DFT results

With r²SCAN, we obtain for B20 CoGe (P213, no. 198) a constant-volume heat capacity at 50 K of 9.2 J/(mol K), a constant-volume heat capacity at 100 K of 27.4 J/(mol K), a constant-volume heat capacity at 200 K of 42.0 J/(mol K), a constant-volume heat capacity at 298 K of 46.2 J/(mol K), a constant-volume heat capacity at 600 K of 49.0 J/(mol K) and a constant-volume heat capacity at 1000 K of 49.6 J/(mol K).
With r²SCAN, we obtain for tetragonal Co2 Dy1 Si2 (I4/mmm, no. 139) a constant-volume heat capacity at 50 K of 18.5 J/(mol K), a constant-volume heat capacity at 100 K of 52.0 J/(mol K), a constant-volume heat capacity at 200 K of 92.5 J/(mol K), a constant-volume heat capacity at 298 K of 108.0 J/(mol K), a constant-volume heat capacity at 600 K of 120.0 J/(mol K) and a constant-volume heat capacity at 1000 K of 123.0 J/(mol K).
Calculations on cubic Cr3B7O13Br with r2SCAN+U yield a constant-volume heat capacity at 50 K of 36 J/(mol K), a constant-volume heat capacity at 100 K of 101 J/(mol K), a constant-volume heat capacity at 200 K of 226 J/(mol K), a constant-volume heat capacity at 298 K of 324 J/(mol K), a constant-volume heat capacity at 600 K of 487 J/(mol K) and a constant-volume heat capacity at 1000 K of 552 J/(mol K).
Calculations on triclinic Co2 Ge1 O3 (P-1, no. 2) with r2SCAN+U yield a constant-volume heat capacity at 50 K of 22.2 J/(mol K), a constant-volume heat capacity at 100 K of 56.4 J/(mol K), a constant-volume heat capacity at 200 K of 100.8 J/(mol K), a constant-volume heat capacity at 298 K of 121.8 J/(mol K), a constant-volume heat capacity at 600 K of 141.6 J/(mol K) and a constant-volume heat capacity at 1000 K of 146.4 J/(mol K).
Calculations on tetragonal Ba1 Ca4 Cu2 N4 (P4/ncc, no. 130) with r²SCAN yield a constant-volume heat capacity at 50 K of 50 J/(mol K), a constant-volume heat capacity at 100 K of 123 J/(mol K), a constant-volume heat capacity at 200 K of 202 J/(mol K), a constant-volume heat capacity at 298 K of 234 J/(mol K), a constant-volume heat capacity at 600 K of 263 J/(mol K) and a constant-volume heat capacity at 1000 K of 270 J/(mol K).
Calculations on orthorhombic Ni3 Rb2 S4 (Fmmm, no. 69) with r²SCAN yield a constant-volume heat capacity at 50 K of 64.8 J/(mol K), a constant-volume heat capacity at 100 K of 123.3 J/(mol K), a constant-volume heat capacity at 200 K of 183.6 J/(mol K), a constant-volume heat capacity at 298 K of 203.4 J/(mol K), a constant-volume heat capacity at 600 K of 218.7 J/(mol K) and a constant-volume heat capacity at 1000 K of 222.3 J/(mol K).
With r²SCAN, we obtain for 6H hexagonal perovskite Ba3SrTa2O9 a constant-volume heat capacity at 50 K of 90 J/(mol K), a constant-volume heat capacity at 100 K of 172 J/(mol K), a constant-volume heat capacity at 200 K of 262 J/(mol K), a constant-volume heat capacity at 298 K of 308 J/(mol K), a constant-volume heat capacity at 600 K of 352 J/(mol K) and a constant-volume heat capacity at 1000 K of 366 J/(mol K).
Calculations on cubic H6 Na1 Rh1 Sr1 (F-43m, no. 216) with r²SCAN yield a constant-volume heat capacity at 50 K of 28.8 J/(mol K), a constant-volume heat capacity at 100 K of 58.5 J/(mol K), a constant-volume heat capacity at 200 K of 87.3 J/(mol K), a constant-volume heat capacity at 298 K of 111.6 J/(mol K), a constant-volume heat capacity at 600 K of 163.8 J/(mol K) and a constant-volume heat capacity at 1000 K of 194.4 J/(mol K).
With r²SCAN, we obtain for tetragonal Ba1 Be4 Li2 O6 (P4/ncc, no. 130) a constant-volume heat capacity at 50 K of 20 J/(mol K), a constant-volume heat capacity at 100 K of 57 J/(mol K), a constant-volume heat capacity at 200 K of 143 J/(mol K), a constant-volume heat capacity at 298 K of 205 J/(mol K), a constant-volume heat capacity at 600 K of 283 J/(mol K) and a constant-volume heat capacity at 1000 K of 308 J/(mol K).
Calculations on rhombohedral Ni1 O6 Sr4 (R-3c, no. 167) with r2SCAN+U yield a constant-volume heat capacity at 50 K of 38 J/(mol K), a constant-volume heat capacity at 100 K of 103 J/(mol K), a constant-volume heat capacity at 200 K of 190 J/(mol K), a constant-volume heat capacity at 298 K of 229 J/(mol K), a constant-volume heat capacity at 600 K of 262 J/(mol K) and a constant-volume heat capacity at 1000 K of 270 J/(mol K).
With r²SCAN, we obtain for A15 Nb3Te a constant-volume heat capacity at 50 K of 23.2 J/(mol K), a constant-volume heat capacity at 100 K of 62.4 J/(mol K), a constant-volume heat capacity at 200 K of 87.6 J/(mol K), a constant-volume heat capacity at 298 K of 94.0 J/(mol K), a constant-volume heat capacity at 600 K of 98.4 J/(mol K) and a constant-volume heat capacity at 1000 K of 99.2 J/(mol K).
With r²SCAN, we obtain for tetragonal B1 Ca3 N3 (P4/mmm, no. 123) a constant-volume heat capacity at 50 K of 14.7 J/(mol K), a constant-volume heat capacity at 100 K of 57.4 J/(mol K), a constant-volume heat capacity at 200 K of 109.2 J/(mol K), a constant-volume heat capacity at 298 K of 132.3 J/(mol K), a constant-volume heat capacity at 600 K of 157.5 J/(mol K) and a constant-volume heat capacity at 1000 K of 167.3 J/(mol K).
With r2SCAN+U, we obtain for orthorhombic Cr1 O8 V1 Y2 (F222, no. 22) a constant-volume heat capacity at 50 K of 31 J/(mol K), a constant-volume heat capacity at 100 K of 98 J/(mol K), a constant-volume heat capacity at 200 K of 181 J/(mol K), a constant-volume heat capacity at 298 K of 222 J/(mol K), a constant-volume heat capacity at 600 K of 272 J/(mol K) and a constant-volume heat capacity at 1000 K of 289 J/(mol K).
Calculations on orthorhombic Sb2Se3 (Pnma) with r2SCAN+rVV10 yield a constant-volume heat capacity at 50 K of 59.5 J/(mol K), a constant-volume heat capacity at 100 K of 97.5 J/(mol K), a constant-volume heat capacity at 200 K of 116.5 J/(mol K), a constant-volume heat capacity at 298 K of 121.0 J/(mol K), a constant-volume heat capacity at 600 K of 123.5 J/(mol K) and a constant-volume heat capacity at 1000 K of 124.5 J/(mol K). As measured, it has a heat capacity of 29.871 cal/(mol K) (298 K).
Calculations on triclinic F6 Fe1 Mg1 (P-1, no. 2) with r2SCAN+U yield a constant-volume heat capacity at 50 K of 26.4 J/(mol K), a constant-volume heat capacity at 100 K of 74.4 J/(mol K), a constant-volume heat capacity at 200 K of 135.2 J/(mol K), a constant-volume heat capacity at 298 K of 163.2 J/(mol K), a constant-volume heat capacity at 600 K of 188.8 J/(mol K) and a constant-volume heat capacity at 1000 K of 195.2 J/(mol K).
With r²SCAN, we obtain for primitive tetragonal DyRh4B4 a constant-volume heat capacity at 50 K of 44.1 J/(mol K), a constant-volume heat capacity at 100 K of 96.3 J/(mol K), a constant-volume heat capacity at 200 K of 156.6 J/(mol K), a constant-volume heat capacity at 298 K of 185.4 J/(mol K), a constant-volume heat capacity at 600 K of 212.4 J/(mol K) and a constant-volume heat capacity at 1000 K of 220.5 J/(mol K).
With r²SCAN, we obtain for orthorhombic Ag1 Cr1 Hf1 S4 (Imma, no. 74) a constant-volume heat capacity at 50 K of 43.4 J/(mol K), a constant-volume heat capacity at 100 K of 91.0 J/(mol K), a constant-volume heat capacity at 200 K of 141.4 J/(mol K), a constant-volume heat capacity at 298 K of 158.2 J/(mol K), a constant-volume heat capacity at 600 K of 170.1 J/(mol K) and a constant-volume heat capacity at 1000 K of 172.9 J/(mol K).
Calculations on triclinic O6 Sc1 V2 Zr1 (P1, no. 1) with r2SCAN+U yield a constant-volume heat capacity at 50 K of 15 J/(mol K), a constant-volume heat capacity at 100 K of 61 J/(mol K), a constant-volume heat capacity at 200 K of 147 J/(mol K), a constant-volume heat capacity at 298 K of 191 J/(mol K), a constant-volume heat capacity at 600 K of 232 J/(mol K) and a constant-volume heat capacity at 1000 K of 243 J/(mol K).
With r2SCAN+rVV10, we obtain for C8H8Br2CoN4 (I4122) a constant-volume heat capacity at 50 K of 67 J/(mol K), a constant-volume heat capacity at 100 K of 126 J/(mol K), a constant-volume heat capacity at 200 K of 189 J/(mol K), a constant-volume heat capacity at 298 K of 242 J/(mol K), a constant-volume heat capacity at 600 K of 375 J/(mol K) and a constant-volume heat capacity at 1000 K of 460 J/(mol K).
With r²SCAN, we obtain for tetragonal As1 Cu1 Ga2 S2 (I-4m2, no. 119) a constant-volume heat capacity at 50 K of 39.0 J/(mol K), a constant-volume heat capacity at 100 K of 81.0 J/(mol K), a constant-volume heat capacity at 200 K of 123.0 J/(mol K), a constant-volume heat capacity at 298 K of 136.8 J/(mol K), a constant-volume heat capacity at 600 K of 146.4 J/(mol K) and a constant-volume heat capacity at 1000 K of 148.2 J/(mol K).
Calculations on trigonal Ba1 Sn2 Te3 (P-3m1, no. 164) with r2SCAN+rVV10 yield a constant-volume heat capacity at 50 K of 100.2 J/(mol K), a constant-volume heat capacity at 100 K of 133.8 J/(mol K), a constant-volume heat capacity at 200 K of 145.2 J/(mol K), a constant-volume heat capacity at 298 K of 147.6 J/(mol K), a constant-volume heat capacity at 600 K of 149.4 J/(mol K) and a constant-volume heat capacity at 1000 K of 149.4 J/(mol K).
Calculations on cubic Al2 Pd1 (Fm-3m, no. 225) with r²SCAN yield a constant-volume heat capacity at 50 K of 14.1 J/(mol K), a constant-volume heat capacity at 100 K of 38.4 J/(mol K), a constant-volume heat capacity at 200 K of 61.5 J/(mol K), a constant-volume heat capacity at 298 K of 68.4 J/(mol K), a constant-volume heat capacity at 600 K of 73.2 J/(mol K) and a constant-volume heat capacity at 1000 K of 74.1 J/(mol K).
With r2SCAN+U, we obtain for (VO)2P2O7 (Pbcn) a constant-volume heat capacity at 50 K of 21 J/(mol K), a constant-volume heat capacity at 100 K of 73 J/(mol K), a constant-volume heat capacity at 200 K of 157 J/(mol K), a constant-volume heat capacity at 298 K of 208 J/(mol K), a constant-volume heat capacity at 600 K of 278 J/(mol K) and a constant-volume heat capacity at 1000 K of 306 J/(mol K).
Calculations on orthorhombic Al1 As3 Ca3 (Pnma, no. 62) with r²SCAN yield a constant-volume heat capacity at 50 K of 45.5 J/(mol K), a constant-volume heat capacity at 100 K of 107.8 J/(mol K), a constant-volume heat capacity at 200 K of 151.2 J/(mol K), a constant-volume heat capacity at 298 K of 163.1 J/(mol K), a constant-volume heat capacity at 600 K of 171.5 J/(mol K) and a constant-volume heat capacity at 1000 K of 173.6 J/(mol K).